Simulation summary

We ran PET-OMat (a learned potential that was trained on PBE), at its own relaxed structure and not DFT's on sigma-phase Ta2Al and found that its unit cell volume is 516.6 Å³, its number of formula units Z is 10 and its volume per atom is 17.22 Å³.